Formula	Space group	Method	Result
Zn7Be5Si6O24	P1	HSE06	formation energy -2.46 eV atom⁻¹
TlNiNpS3	P21/m	r2SCAN	number of electrons in occupied 5f states per Np atom 4.0; occupied Np 5f band center relative to the Fermi level -0.99 eV; number of electrons in occupied 3p states per S atom 4.6; occupied S 3p band center relative to the Fermi level -3.41 eV